DFT results

Task: estimate the DFT-HSE06 result for TiRb2Br4F2 (space group I4/mmm).
Answer: theoretical least direct gap 2.75 eV and theoretical band gap with spin-orbit coupling 2.68 eV

Q: What does r2SCAN+D3(BJ) give for ScMg4Ca3 (space group P4/mmm)?
A: The density of states within about 0.2 eV of the Fermi level is 0.836 states/eV per atom.

Task: estimate the DFT-r2SCAN result for Bi2InTi8 (space group C2/m).
Answer: log moment slope with log volume 1.64 and hydrostatic bulk modulus 97.7 GPa

Task: estimate the DFT-r2SCAN result for PdPt4Fe5 (space group P2/m).
Answer: longitudinal speed of sound in a polycrystal 4.782 km/s, transverse speed of sound in a polycrystal 2.439 km/s and elastic Debye temperature 338.7 K